DFT results

compound  space group  system  theory  phonon frequency below which 50% of the heat is carried [1/cm]  phonon frequency below which 90% of the heat is carried [1/cm]
LaGaSe2  Cm, no. 8  at 300 K  r2SCAN+rVV10  42  104